At the DFT-PBE level, LiPbLaHf3O9 (P3m1) shows a unit cell volume of 213.3 Å³, a number of atoms in the cell of 15 and a volume per atom of 14.22 Å³.

At the PET-OMat-S (machine-learned potential) level, BiSb (Fm-3m) shows a unit cell volume (8 atoms) of 262.5 Å³ and a volume per atom of 32.81 Å³.

At the DFT-r2SCAN level, Ba2ZnGe3 (P63/mmc) shows a cell volume of 333.1 Å³ and a number of atoms in the cell of 12.

According to rev-vdW-DF2, PtTa2S2Se4 (P3m1) has a unit cell volume (Z = 1) of 194.7 Å³.

According to DFT-PBEsol, NbPtGe (P21/m) has a unit-cell volume (18 atoms) of 284.2 Å³.

According to DFT-PBE, Cu2InScO4 (P-3m1) has a volume of the unit cell of 109.4 Å³ and a number of formula units Z of 1.

At the EAM (force field) level, γ-TiCu shows a cell volume (Z = 2) of 59.39 Å³.

At the DFT-PBEsol level, Na4Ta3NbSe6Te2 (Cm) shows a unit-cell volume of 671.8 Å³ and a number of atoms in the cell of 32.